{"formula": "monoclinic LiBPO₄F", "sg": "No. 4", "case": "compare: mixture", "xc": "RPBE against the same mixture", "energy in RPBE above the mixture of its competing phases [meV per atom]": -12}